Computed values

monoclinic gallium oxide, C_{O}-Sn_{Ga} complex | HSE06 (remark: C_O–Sn_Ga(+5) may not be converged) | defect magnetic moment μ in the q = +5 state 0 Bohr magnetons
β-silicon nitride (P6_3/m, #176), Al_{Si}-Mg_{Si} complex | HSE06 (remark: the host may rearrange around Al_Si–Mg_Si(+1)) | defect magnetic moment μ in the q = +1 state 2 Bohr magnetons
antiferrodistortive strontium titanate, Na_{Sr} center | HSE06 (remark: sensitive to the host's soft mode; the perfect host can distort, which the reference lacks) | defect magnetic moment μ in the q = -1 state 0 Bohr magnetons
4H-silicon carbide (P6_3mc, #186), F_{C}-P_{Si} complex | HSE06 | defect magnetic moment μ in the q = +3 state 1 Bohr magnetons | defect magnetic moment μ in the q = +2 state 0 Bohr magnetons | defect magnetic moment μ in the q = +1 state 1 Bohr magnetons | defect magnetic moment μ in the q = 0 state 0 Bohr magnetons